Computed values

Within WC, PbCa2SrTe4 [P2/m, #10] is found to have a hole mass (harmonic mean over directions) of 0.558 m_e. Within DFT-r2SCAN, Zn2CuPt2NiTi2 [P-4m2, #115] is found to have a states at the Fermi level of 0.53 per eV per atom. Within DFT-r2SCAN, GaIn2MgSr [I-4m2, #119] is found to have a field gradient Vzz (Ga) of -1.82 ×10²¹ V/m², a field gradient's asymmetry (Ga) of 0.00, a quadrupole coupling size (Ga) of 7.51 MHz and a highest NQR line (Ga) of 3.76 MHz. Within DFT-r2SCAN, Ag3PtCa4 [P4/mmm, #123] is found to have a unscreened plasma energy of free electrons of 5.58 eV, a least unscreened plasma energy over polarisations of 5.52 eV, a lowest plasmon of 10.50 eV, a plasmonic quality −ε1/ε2 at 633 nm of 1.2, a sunlight absorbed by an opaque piece of 31 % and a daylight through a 10 nm film of 47 %.